Calculations on serrabrancaite (MnPO4·H2O) with r²SCAN+U yield a magnetic moment of 0.00 μB per atom.
With TM, we obtain for Cu substituting for Ni (site 1 of 3) in Ni5AuAgIn5 (space group Cm) (1 in 15) an electronic density of states near the Fermi level (within about 0.4 eV) of 0.504 states/eV per atom.
With HSE06 + spin-orbit coupling, we obtain for tetragonal Ag2ZnSiTe4 (space group #121) a thermoelectric power of the undoped crystal at 600 K of -350 uV/K and a thermoelectric power of the undoped crystal at 900 K of -232 uV/K.
With r²SCAN with HSE06 band edges, we obtain for an O monovacancy in hexagonal Sc2O2S (space group #194) (at the allowed chemical potentials that minimize its formation energy) (remark: further charges may be stable) a formation energy at the VBM for charge state +2 of -2.89 eV, a formation energy at the VBM for charge state +1 of -1.37 eV and a formation energy at the VBM for charge state 0 of 0.71 eV.
With DFT-r2SCAN, we obtain for orthorhombic Ba3Al2SnSi (space group #44) a rigidity modulus of 22.6 GPa, a modulus of elasticity in tension of 55.8 GPa, a Poisson's ratio of 0.24, a density of 4.29 g/cm3, a bulk modulus −V(∂P/∂V) of 35.0 GPa and a universal anisotropy factor AU of 0.45.
Calculations on rhombohedral NdAlO3 with DFT-r2SCAN yield a lattice constant a of 5.335 angstrom and a unit-cell edge length c of 12.915 angstrom. Experiment gives it a = 5.322, c = 12.916 Å.
With r²SCAN+U, scaled to measurement, we obtain for hexagonal CaSiF6 (space group #176) a r²SCAN+U emission energy Eem of Mn²⁺ of 2.45 eV.
Calculations on orthorhombic ScNbNi6 (space group #25) with DFT-r2SCAN yield an ε2^inter(0.5 eV) of 64, an ε2^inter(0.75 eV) of 56, an ε2^inter(1 eV) of 44, an ε2^inter(1.25 eV) of 37, an ε2^inter(1.5 eV) of 32 and an ε2^inter(2 eV) of 30.
Calculations on tetragonal Pd14SnTe (space group #123) with DFT-r2SCAN yield a CIELAB lightness of 82, an a* coordinate in CIELAB color space of 1, a yellowness (b*) of 2 and a CIELAB chroma of 2.
With DFT-r2SCAN, we obtain for the inner-shell 4d electrons of Lu atoms in rhombohedral Ba3Lu4O9 (space group #155) (reference: lutetium, in space group 194) a ΔBE of -1.70 eV, a core-level shift excluding final-state screening of -3.57 eV and a final-state contribution to the CLS of 1.87 eV.
With DFT-r2SCAN, we obtain for Ni2RhTe4 (space group Imma) a CIELAB lightness of 77, an a* coordinate in CIELAB color space of 1, a yellowness (b*) of 1 and a CIELAB chroma of 1.
Calculations on La3Cu2Ag2 (space group C2/m) with DFT-r2SCAN yield a copper electric field gradient (Vzz) of 6.12 ×10²¹ V/m², an asymmetry parameter of the electric field gradient at Cu of 0.19, a Cu quadrupolar coupling constant CQ (absolute value) of 32.5 MHz, a highest zero-field quadrupole resonance frequency of the Cu nuclei of 16.4 MHz, a silver electric field gradient (Vzz) of -9.32 ×10²¹ V/m² and an asymmetry parameter of the electric field gradient at Ag of 0.00.
With DFT-r2SCAN, we obtain for orthorhombic Ca2NiRh2 (space group #71) a computed energy band gap of 0.00 eV.
Calculations on orthorhombic Ta3W (space group #71) with DFT-r2SCAN yield an average net Bader charge per Ta atom of 0.30 e and an average net Bader charge per W atom of -0.91 e.
Calculations on an As monovacancy in tetragonal Mg2SnSiAs4 (space group #82) with r²SCAN+rVV10 with HSE06 band edges yield a 0–0 transition energy for hole capture starting from charge state -1 of 1.04 eV, a reorganisation energy λ for hole capture by a centre of charge -1 of 0.32 eV, a mean energy of the phonons coupled to hole capture by a centre of charge -1 of 19 meV, a Huang–Rhys factor S (lower bound, hole capture, q = -1) of 16.5, a classical activation energy for non-radiative capture of a hole by the defect with charge -1 of 0.41 eV and a photoluminescence peak energy for radiative recombination of a valence-band hole with the defect in charge state -1 of 0.72 eV.
Calculations on monoclinic Pd5S2 (space group #15) with DFT-r2SCAN yield a density of 9.28 g/cm3, an energy above the convex hull of competing phases of 59 meV per atom, a cohesive energy Ec of 4.01 eV per atom and a D(EF) of 0.54 per eV per atom.
Calculations on tetragonal Ba2Au3InGe4 (space group #115) with DFT-r2SCAN yield an average net Bader charge per Ba atom of 1.30 e, an average net Bader charge per Au atom of -0.86 e, an average net Bader charge per In atom of 0.33 e and an average net Bader charge per Ge atom of -0.09 e.
With r²SCAN+rVV10, we obtain for tetragonal RbBa4Sb3O (space group #140) (at 600 kelvin) a frequency below which phonons contribute 50% of κL in 100 nm grains of 34 cm⁻¹ and a frequency below which phonons contribute 90% of κL in 100 nm grains of 110 cm⁻¹.
Calculations on olivine-type Mg2SiS4 (space group #62) (at 300 kelvin) with DFT-r2SCAN yield a lattice thermal conductivity of 4.7 W/(m K), a κL (isotopically pure) of 4.8 W/(m K), a polycrystalline lattice thermal conductivity (100 nm grain size) of 3.3 W/(m K), a lattice thermal diffusivity of 2.6 mm²/s, a volumetric heat capacity at constant volume of 1.78 MJ/(m³ K) and a heat-capacity-weighted mean anharmonic linewidth relative to frequency (%) of 1.5.
With r²SCAN+rVV10, we obtain for a Rh2O3(100)/ScAl3N4(010) [wurtzite (11-20)] junction an interfacial work of separation of 3.59 J/m^2, a minimum atom–atom distance between film and substrate of 1.86 angstrom and an interface dipole Δ of 0.765 eV.
Calculations on rhombohedral Ba2FePtO6 (space group #166) with r²SCAN+U yield a Fe-projected spin moment magnitude from a calculation with spin-orbit coupling of 3.82 μB and a net spin magnetic moment including spin–orbit interaction of 0.66 μB per formula unit.
With DFT-r2SCAN, we obtain for tetragonal Ti2Pd9In (space group #123) a volume per atom of 15.2 Å³/atom.
Calculations on tetragonal EuBi2O4Br (space group #123) with DFT-r2SCAN yield a K0 of 71 GPa.
With DFT-r2SCAN, we obtain for Cu(PF6)F (space group Imma) a vibrational free energy at 50 K of 71 meV per atom, a vibrational free energy at 100 K of 68 meV per atom, a vibrational free energy at 200 K of 56 meV per atom, a vibrational free energy at 298 K of 38 meV per atom, a vibrational free energy at 600 K of -55 meV per atom and a vibrational free energy at 1000 K of -231 meV per atom.